DFT results

formula; symmetry; system; method; result
ZnIn2Se4(100) (I-4) on top of ZnSe(110) (F-43m); -; -; r2SCAN+rVV10; "interfacial work of separation 0.280 J/m^2; shortest nearest-neighbour distance across the interface 2.41 Å; interface dipole potential 0.598 eV"
Ca3Ba2Ge; R-3m, rhombohedral; -; PET-MAD-S 1.6 (machine-learned potential); incompressibility 16 GPa
Ag3ClF3; P-1, triclinic; -; r2SCAN shifted to the HSE06 gap; "photon energy at which the direct absorption coefficient reaches 10 μm⁻¹ 1.26 eV; theoretical maximum power conversion efficiency of a 0.5 μm thick solar cell from direct absorption 29.9 %"
TaAlBa2O6; P4/mmm, tetragonal; -; HSE06; computed VBM–CBM gap 2.21 eV
AsCl5; P2_1/c, monoclinic; cell parameters taken from SbCl5; r2SCAN+D3(BJ); electron effective mass m* 1.28 m₀
ordered Sr0.8125Ca0.1875; Amm2, orthorhombic; -; r2SCAN; "shortest Ca–Ca bond length 4.16 Å; minimum strontium–calcium bond distance d_min 4.18 Å; shortest Sr–Sr bond length 4.20 Å"
Mg8RhAg2; Immm; -; r2SCAN; "⟨V_Bader⟩(Mg) 7.8 Å³; ⟨V_Bader⟩(Rh) 56.9 Å³; ⟨V_Bader⟩(Ag) 45.9 Å³"
Sr2Th3Sn3C; P63/mcm; (11-22) surface; r2SCAN; surface formation energy 0.89 J/m^2